Calculated properties

formula; symmetry; theory; bulk modulus [GPa]
beta-silver metavanadate; Cm; r2SCAN; 89
Zn2Cu2Ca; I4/mmm; PET-MAD-S 1.6 (machine-learned potential); 72
tetragonal yttrium disilicide; -; LDA; 101
PdZn8; I4/mmm; PBEsol; 110
MnCaOS; Cmc21; r2SCAN; 73
Ni3Sb2S2; I213; r2SCAN; 81
Co13Pt3; Amm2; r2SCAN; 227
ScHfIr4BeAl; P4/mmm; PBEsol; 225